* Au₂InSbSe₄ in P1: r2SCAN+rVV10 phonon entropy S_ph(50 K) 91.2 J/(mol K), phonon entropy S_ph(100 K) 180.0 J/(mol K), phonon entropy S_ph(200 K) 298.4 J/(mol K), phonon entropy S_ph(298 K) 373.6 J/(mol K), phonon entropy S_ph(600 K) 510.4 J/(mol K), phonon entropy S_ph(1000 K) 612.0 J/(mol K)